Calculated properties

Formula & Space group & System & Method & Remark & Result \\
\hline
Y3Rh & Pnma & - & r2SCAN & elastically unstable & density 5.63 g/cm^3 \\
Mg2FeSbO6 & R3 & - & r2SCAN+U & - & paramagnetic Curie temperature θp -37 K \\
Ba6BiP3 & P21/m & electrons & HSE06 + SOC & - & S (600 K, doping 1e+18 cm⁻³) -575 uV/K; S (600 K, doping 1e+19 cm⁻³) -382 uV/K; S (600 K, doping 1e+20 cm⁻³) -206 uV/K; S (600 K, doping 1e+21 cm⁻³) -70 uV/K \\
Zr2FePdBi2 & I-42d & - & r2SCAN & - & minimum iron–bismuth bond distance d_min 2.70 Å; minimum zirconium–iron bond distance d_min 2.70 Å; minimum palladium–bismuth bond distance d_min 2.79 Å \\